First-principles data

r2SCAN run on YMg2Pd5 (I4/mmm, no. 139) finished: volume of the unit cell (16 atoms) = 263.0 Å³, volume per atom = 16.44 Å³
PET-OMat-S (machine-learned potential) run on In2AlSbAs2 (Imm2) finished: unit-cell volume (Z = 2) = 356.3 Å³